- clinopyroxene ZnSiO3 (C2/c), at 600 K: r2SCAN meta-GGA force from third-order IFCs as % of that from second-order IFCs at classical thermal displacements 19, percentage contribution of four-phonon processes to the scattering of heat-carrying phonons 25, percent of lattice heat conduction due to interband phonon tunneling 37
- RbTlGe₂Br₆ (C2/c): r2SCAN+rVV10 number of 4p electrons per rubidium atom in filled states 6.0, band center ε_4p − E_VBM of occupied Rb states -9.70 eV, number of 6s electrons per thallium atom in filled states 2.0, band center ε_6s − E_VBM of occupied Tl states -3.61 eV, number of 6p electrons per thallium atom in filled states 0.8, number of 4s electrons per germanium atom in filled states 1.8
- stannite-type Cu₂ZnGeTe₄: r2SCAN with spin–orbit coupling (remark: The undoped crystal's own electrons and holes change the coefficient by 10 μV/K or more up to 10²⁰ per cm³ at 300 K, up to 10²⁰ at 600 K and up to 10²⁰ at 900 K, and the second set's often at heavier doping and lower temperature too. Those values, of which some even have their sign reversed, hang on the overlap, and on giving electrons and holes the same relaxation time. r2SCAN can close a real gap. HSE06 gives these bands a gap of 0.22 eV) n_i at room temperature 6.1e+19 cm⁻³, n_i at 600 K 8.1e+19 cm⁻³, n_i at 900 K 1.2e+20 cm⁻³
- Lu2Ru1.25Ti0.75O7 (Fd-3m), random alloy: r2SCAN meta-GGA mean Ru–O NN distance 1.99 angstrom, mean Ti–O NN distance 1.96 angstrom
- CaSb₂O(PO₄)₂ (Pnma): r2SCAN meta-GGA mean Ca Bader volume 12.8 Å3, mean Sb Bader volume 17.1 Å3, mean P Bader volume 2.8 Å3, mean O Bader volume 15.3 Å3
- CuNiCo₄ (F4̄3m): PBEsol+DMFT largest lasting magnetic moment of any d shell in the paramagnetic regime 0.983 μB, maximum equal-time d-shell moment 1.629 μB, quasiparticle mass renormalisation 2.836
- SnTe₂ (I4̄2d): r2SCAN+rVV10 G 10.8 GPa, Young modulus 26.9 GPa, Poisson's ratio (μ) 0.24, density 5.51 g cm⁻³, bulk modulus 16.4 GPa, universal anisotropy index A^U 1.9
- Li4PbCu3F12 (Im-3): r2SCAN meta-GGA formation energy relative to the convex hull 0.0 meV per atom, E_coh per atom 4.06 eV/atom, density 5.25 g cm⁻³, SOC-corrected formation energy -2.475 eV/atom